monoclinic platinum cobalt nickel boride PtCoNi2B4 (Pm, monoclinic) was studied in LDA, where its volume of the conventional unit cell (Z = 1) equals 66.75 Å³.

hexagonal U2RhGa3 intermetallic (P63/mmc, hexagonal) was studied in r²SCAN, where its volume of the conventional unit cell (12 atoms) equals 220.0 Å³ and its volume per atom equals 18.33 Å³.

orthorhombic zirconium titanium nitride Zr3Ti2N5 (Immm, orthorhombic) was studied in r²SCAN, where its volume of the conventional unit cell equals 221.7 Å³, its number of formula units Z equals 2 and its volume per atom equals 11.09 Å³.

Within HSE06, orthorhombic yttrium scandium niobium silicide YScNb2Si2 (Ima2, orthorhombic) is found to have a volume of the conventional unit cell (48 atoms) of 938.4 Å³ and a volume per atom of 19.55 Å³.

tetragonal Ti2MoCu intermetallic (P4/mmm, tetragonal) was studied in WC, where its volume of the conventional unit cell (4 atoms) equals 59.26 Å³.

Within PET-OMat-S (machine-learned potential), orthorhombic Zr2Ta6Rh intermetallic (Immm, orthorhombic) is found to have a volume of the conventional unit cell of 334.7 Å³ and a number of formula units Z of 2.

Within GGA-PBEsol, tetragonal Pb2OF2 (P42/nmc, tetragonal) is found to have a volume of the conventional unit cell (20 atoms) of 381.3 Å³ and a volume per atom of 19.06 Å³.

Within PET-OMat-S+D3(BJ) (machine-learned potential), hexagonal zinc sulphide is found to have a volume of the conventional unit cell (Z = 2) of 77.91 Å³ and a volume per atom of 19.48 Å³.

cubic HfPdNiAl intermetallic (F-43m, cubic) was studied in SevenNet-l3i5 (machine-learned potential), where its volume of the conventional unit cell equals 246.3 Å³, its number of formula units Z equals 4 and its volume per atom equals 15.39 Å³.

Within GGA-PBE, orthorhombic lutetium nickel arsenide LuNiAs (Cmcm, orthorhombic) is found to have a volume of the conventional unit cell (12 atoms) of 208.3 Å³ and a volume per atom of 17.36 Å³.

Within MACE-MPA-0 (machine-learned potential), tetragonal WMoGeSi3 (P4mm, tetragonal) is found to have a volume of the conventional unit cell of 83.81 Å³ and a number of formula units Z of 1.

Within PET-OMat-S (machine-learned potential), chalcopyrite AgGaS2 (I-42d) is found to have a volume of the conventional unit cell (Z = 4) of 353.8 Å³.

Within GGA-PBEsol, tetragonal gallium aluminum phosphide GaAlP2 (I-42d, tetragonal) is found to have a volume of the conventional unit cell (16 atoms) of 324.7 Å³.

trigonal Ga3Al3P4As2 (P3m1, trigonal) was studied in r²SCAN, where its volume of the conventional unit cell (12 atoms) equals 254.2 Å³.

Within GGA-PBEsol, tetragonal TaSbS5 (I4mm, tetragonal) is found to have a volume of the conventional unit cell (Z = 2) of 459.7 Å³.

tetragonal AlTe2Br4 (I4/mmm, tetragonal) was studied in r2SCAN+rVV10, where its volume of the conventional unit cell (Z = 4) equals 1021 Å³.

Within MS-PBEl, cubic potassium silver zirconium selenide KAg3ZrSe4 (P-43m, cubic) is found to have a volume of the conventional unit cell (Z = 1) of 278.0 Å³.

rhombohedral calcium lanthanum niobium oxide Ca2LaNbO6 (R-3, rhombohedral) was studied in mBEEF, where its volume of the conventional unit cell (hexagonal axes, Z = 3) equals 436.8 Å³.

Within MACE-MPA-0 (machine-learned potential), orthorhombic Ca2Ti2S3O3 (Fmm2, orthorhombic) is found to have a volume of the conventional unit cell of 653.3 Å³ and a number of atoms in the cell of 40.

Within r²SCAN, orthorhombic yttrium nickel boride YNi3B (Imma, orthorhombic) is found to have a volume of the conventional unit cell of 269.6 Å³ and a number of atoms in the cell of 20.

B2 LaMg (Pm-3m, cubic) was studied in r²SCAN, where its volume of the conventional unit cell (Z = 1) equals 63.16 Å³.

L10 MnNi (P4/mmm, tetragonal) was studied in GGA-PBEsol, where its volume of the conventional unit cell (Z = 1) equals 23.64 Å³.

Within r²SCAN, TaW4C5 (P63/mmc) is found to have a volume of the conventional unit cell of 210.6 Å³ and a number of atoms in the cell of 20.

Within B3PW91, tetragonal lithium strontium gold oxide LiSr2AuO4 (P4/mmm, tetragonal) is found to have a volume of the conventional unit cell of 112.6 Å³ and a number of atoms in the cell of 8.

monoclinic Sn2S2SeTe (Pm, monoclinic) was studied in rev-vdW-DF2, where its volume of the conventional unit cell equals 156.7 Å³ and its number of formula units Z equals 1.

Within HSE06, cubic lithium potassium mercury telluride LiKHgTe (F-43m, cubic) is found to have a volume of the conventional unit cell of 479.8 Å³ and a number of formula units Z of 4.

Within r²SCAN, Ag5AuGa2 (Immm) is found to have a volume of the conventional unit cell (16 atoms) of 272.3 Å³ and a volume per atom of 17.02 Å³.

orthorhombic mercury indium gallium sulfide HgInGaS4 (Aem2, orthorhombic) was studied in PET-OMat-S (machine-learned potential), where its volume of the conventional unit cell (28 atoms) equals 702.7 Å³ and its volume per atom equals 25.10 Å³.

wurtzite AlP (P63mc) was studied in MACE-MPA-0 (machine-learned potential), where its volume of the conventional unit cell equals 83.18 Å³ and its number of atoms in the cell equals 4.

tetragonal Zn4SSe2Te (I-4, tetragonal) was studied in PET-OMat-S (machine-learned potential), where its volume of the conventional unit cell equals 385.8 Å³, its number of atoms in the cell equals 16 and its volume per atom equals 24.12 Å³.

monoclinic ytterbium tungsten oxide Yb2WO6 (P2/c, monoclinic) was studied in r²SCAN, where its volume of the conventional unit cell (Z = 4) equals 431.3 Å³.

Within OFR2, tetragonal Zr2PdAuCu2In2 (P-4m2, tetragonal) is found to have a volume of the conventional unit cell (Z = 1) of 137.8 Å³ and a volume per atom of 17.23 Å³.